We ran r²SCAN on the Si-N pair (Si(Ge)–N(O)) in alpha-quartz GeO2 in P3121 and found that its energy of the lowest-lying structure found with net charge -1 and pair distance 3.39 Å, referenced to the closest pair is -0.37 eV, its energy of the lowest-lying structure found with net charge -1 and pair distance 3.42 Å, referenced to the closest pair is -0.38 eV, its energy of the lowest-lying structure found with net charge -1 and pair distance 3.63 Å, referenced to the closest pair is -0.39 eV and its energy of the lowest-lying structure found with net charge -1 and pair distance 4.08 Å, referenced to the closest pair is -0.43 eV.
When the Re-N pair (Re(W)–N(S)) in tungstenite (WS2) in P63/mmc is calculated with r²SCAN, the energy of the lowest-lying structure found with net charge 0 and pair distance 3.96 Å, referenced to the closest pair is 0.03 eV, the energy of the lowest-lying structure found with net charge 0 and pair distance 4.6 Å, referenced to the closest pair is 0.26 eV and the energy of the lowest-lying structure found with net charge 0 and pair distance 5.06 Å, referenced to the closest pair is 0.00 eV.
We ran r²SCAN on the As-As pair (As(Si)–As(Si)) in Si-I and found that its energy of the lowest-lying structure found with net charge +2 and pair distance 3.85 Å, referenced to the closest pair is -0.39 eV, its energy of the lowest-lying structure found with net charge +2 and pair distance 4.52 Å, referenced to the closest pair is -0.44 eV and its energy of the lowest-lying structure found with net charge +2 and pair distance 5.45 Å, referenced to the closest pair is -0.48 eV.
When the Si-Mg pair (Si(Al)–Mg(Al)) in rhombohedral perovskite LaAlO3 is calculated with r²SCAN (remark: a level of Mg_Al–Si_Al may be missing), the energy of the lowest-lying structure found with net charge 0 and pair distance 5.36 Å, referenced to the closest pair is 0.15 eV and the energy of the lowest-lying structure found with net charge 0 and pair distance 5.37 Å, referenced to the closest pair is 0.15 eV.
When the Al-Al pair (Al(Sn)–Al(Sn)) in rutile SnO2 is calculated with r²SCAN, the energy of the lowest-lying structure found with net charge -2 and pair distance 4.76 Å, referenced to the closest pair is -0.21 eV.
When the Mo-Ge pair (Mo(In)–Ge(In)) in c-In2O3 is calculated with r²SCAN, the energy of the lowest-lying structure found with net charge +4 and pair distance 5.08 Å, referenced to the closest pair is 0.28 eV and the energy of the lowest-lying structure found with net charge +4 and pair distance 5.13 Å, referenced to the closest pair is 0.29 eV.
When the Sn-S pair (Sn(Ge)–S(Ge)) in α-Ge is calculated with r²SCAN, the energy of the lowest-lying structure found with net charge +2 and pair distance 4.01 Å, referenced to the closest pair is 0.30 eV, the energy of the lowest-lying structure found with net charge +2 and pair distance 4.71 Å, referenced to the closest pair is 0.33 eV and the energy of the lowest-lying structure found with net charge +2 and pair distance 5.68 Å, referenced to the closest pair is 0.32 eV.
We ran r²SCAN on the F-F pair (F(O)–F(O)) in wurtzite BeO and found that its energy of the lowest-lying structure found with net charge +2 and pair distance 3.8 Å, referenced to the closest pair is -0.23 eV.
We ran r²SCAN on the F-F pair (F(O)–F(O)) in beta-Ga2O3 and found that its energy of the lowest-lying structure found with net charge +2 and pair distance 3.92 Å, referenced to the closest pair is 0.03 eV.
When the Sc-Al pair (Sc(Si)–Al(Si)) in 4H-SiC in P63mc is calculated with r²SCAN, the energy of the lowest-lying structure found with net charge -2 and pair distance 4.36 Å, referenced to the closest pair is -0.17 eV.
We ran r²SCAN on the Sb-B pair (Sb(Si)–B(Si)) in zinc-blende Si0.5Ge0.5 in F-43m (alloy in an ordered configuration) and found that its energy of the lowest-lying structure found with net charge 0 and pair distance 5.55 Å, referenced to the closest pair is 0.12 eV.